First-principles data

Task: estimate the SOGGA result for hexagonal Nb4 Ni3 in #191.
Answer: unit cell volume 99.45 Å³ and number of atoms in the cell 7

Q: What does HSE06 hybrid DFT give for cubic Ag1 Al1 F6 Tl2 in #225?
A: The cell volume V is 635.6 Å³, the number of atoms in the cell is 40 and the volume per atom is 15.89 Å³.

Task: estimate the PET-MAD-S 1.6+D3(BJ) (machine-learned potential) result for trigonal As2 In3 P1 in #156.
Answer: cell volume (6 atoms) 162.5 Å³

Q: What does PET-OMAD-S (machine-learned potential) give for rhombohedral C2 Nb1 Sc1 in #166?
A: The unit cell volume (hexagonal axes, Z = 3) is 137.9 Å³.

Q: What does HISS give for Heusler FeCo2Ge in #225?
A: The unit cell volume (Z = 4) is 185.2 Å³.

Task: estimate the r2SCAN+U result for orthorhombic Ca5 Fe3 O8 in #22.
Answer: unit-cell volume 794.2 Å³, number of formula units Z 4 and volume per atom 12.41 Å³

Q: What does r2SCAN meta-GGA give for AlPbP in P3m1?
A: The unit cell volume is 154.8 Å³ and the number of atoms in the cell is 6.

Task: estimate the PBEsol+D3(BJ) result for cubic ordered Na0.5Li1.5O in #224.
Answer: unit cell volume (12 atoms) 115.2 Å³

Q: What does PET-OMat-S (machine-learned potential) give for hexagonal Rh3 W1 in #194?
A: The volume of the conventional unit cell (8 atoms) is 114.6 Å³.

Task: estimate the PET-OMat-S (machine-learned potential) result for orthorhombic Cr1 Nb6 Os1 Ru4 in #71.
Answer: volume of the conventional unit cell (Z = 2) 382.8 Å³ and volume per atom 15.95 Å³

Task: estimate the rVV10 result for rhombohedral F30 O6 Te7 in #148.
Answer: cell volume V (hexagonal axes) 1797 Å³ and number of formula units Z 3

Q: What does r2SCAN meta-GGA give for monoclinic O5 Ti2 V1 in #15?
A: The volume of the unit cell (32 atoms) is 337.6 Å³.